InBN2 [P-6m2, no. 187] by LDA => conventional cell volume (4 atoms) 45.57 Å³
OsO2 [P4_2/mnm, no. 136] by MACE-MPA-0 (machine-learned potential) => volume of the conventional unit cell 65.22 Å³, number of formula units Z 2
NaCeGa4S8 [Fddd, no. 70] by r2SCAN => cell volume V (Z = 16) 5053 Å³
K2CaZn2O4 [C2/m] by r2SCAN => volume of the unit cell (Z = 2) 275.8 Å³
WMo3N4 [P63mc] by r2SCAN+SOC => cell volume (16 atoms) 160.9 Å³
Zn3GeS4 [Pmm2] by PBEsol => unit-cell volume (8 atoms) 168.2 Å³, volume per atom 21.02 Å³
Nb7Mo [I4/mmm, no. 139] by r2SCAN => unit-cell volume (Z = 2) 282.4 Å³
Bi8SiF6 [I4mm, no. 107] by r2SCAN => cell volume 769.5 Å³, number of formula units Z 2
BaCaHf2O6 [Imm2] by MS0 => cell volume (20 atoms) 272.9 Å³, volume per atom 13.64 Å³
CaCdAsI [Pmm2, no. 25] by PBEsol => unit cell volume 149.0 Å³, number of atoms in the cell 4, volume per atom 37.25 Å³
KBa4Sb3O [I4/mcm, no. 140] by r2SCAN+rVV10 => unit-cell volume (Z = 4) 1293 Å³, volume per atom 35.92 Å³
BaSr3SSe3 [Pmmm, no. 47] by r2SCAN+D3(BJ)-ATM => cell volume V 248.7 Å³, number of formula units Z 1
ordered Cd0.5Hg0.5P2 [F222, no. 22] by PET-OMAD-S (machine-learned potential) => unit cell volume 524.1 Å³, number of atoms in the cell 24, volume per atom 21.84 Å³
HfPtSi [Pnma] by SevenNet-l3i5 (machine-learned potential) => cell volume V (12 atoms) 195.5 Å³
AgSbTe2 [Amm2, no. 38] by PBEsol => volume of the conventional unit cell (8 atoms) 212.7 Å³, volume per atom 26.59 Å³
V2H [C222, no. 21] by PBEsol => unit cell volume 56.94 Å³, number of atoms in the cell 6